HSE06+SOC predicts that orthorhombic yttrium sulfide Y2S3 (Pnma) has a undoped carriers of each sign (900 K) of 7.8e+15 per cm³.
HSE06+SOC predicts that tetragonal ordered Hg0.5Zn0.5S (I-42d) has a undoped carriers of each sign (900 K) of 1.3e+15 per cm³.